Simulation summary

r²SCAN+U predicts that Ba2MgV2Si4O14 (P1) has a bulk modulus B of 80 GPa.
r2SCAN predicts that Ba2MgZn3Ge4 (P-4m2) has a free-carrier plasma energy without interband screening of 4.54 eV, a smallest principal value of unscreened ħω_p of 1.44 eV, a lowest plasmon frequency of 12.22 eV, a solar absorptance at zero transmittance of 47 %, a visible transmittance T_vis at a film thickness of 10 nm of 24 % and a bandwidth of hyperbolic dispersion of 0.33 eV.
r²SCAN+rVV10 shifted to the HSE06 gap predicts that C11H16N4O2S (P-1) has a long-wavelength limit of the optical refractive index n_∞ of 1.75, an electronic contribution to the dielectric constant of 3.06, an index of refraction at 589 nm of 1.79, an optical birefringence (λ → ∞) of 0.308, a birefringence at 589 nm of 0.354 and a V_d of 23.
r2SCAN predicts that Pt4CuInBi3 (P-6m2) has an elastic shear modulus of 31 GPa and a Young's modulus (Y) of 86 GPa.